Calculated properties

Cu2Mg(PO4)2 (P1); r2SCAN and HSE06 (remark: signs depend on the cell's orientation); piezoelectric stress coefficient e11: -0.01 C/m²; piezoelectric stress coefficient e12: 0.33 C/m²; piezoelectric stress coefficient e13: 0.45 C/m²; piezoelectric stress coefficient e14: 0.00 C/m²; piezoelectric stress coefficient e15: 0.04 C/m²; piezoelectric stress coefficient e16: 0.13 C/m²
Mg2BeHg9S6Te6 (Cm); HSE06 hybrid DFT; average volume per atom: 29.0 Å³/atom
Ca11Pd4Ag9 (Cmmm); r2SCAN meta-GGA; DOS(E_F): 0.39 per eV per atom
Zr4Fe4Ge7 (I4/mmm); r2SCAN meta-GGA; maximum magnetic moment on an individual atom: 2.31 Bohr magnetons; saturation magnetisation μ_0M_s: 0.00 T; absolute DOS spin polarization at E_F: 0.00 %; energy gain of the FM state over the most stable alternative spin configuration: -42 meV per magnetic atom